DFT results

Ta₈Pd (space group #139); r2SCAN; bulk modulus B0 208 GPa
La₃YPo₄ (space group #221); PBEsol; bulk modulus B0 56 GPa
Sr₃MgO (space group #221); r2SCAN+rVV10; bulk modulus B0 35 GPa
Pd6Zn2P (space group P-62m); r2SCAN; bulk modulus B0 158 GPa
Ra₅Hf₁₂N₁₈ (space group #162); r2SCAN; bulk modulus B0 156 GPa
YAu₂Ga₃ (space group #12); r2SCAN; bulk modulus B0 96 GPa
Cd₂Ge₂As₃P (space group #5); r2SCAN+rVV10; bulk modulus B0 67 GPa
Sr2AuScO6 (space group Fm-3m); r2SCAN; bulk modulus B0 158 GPa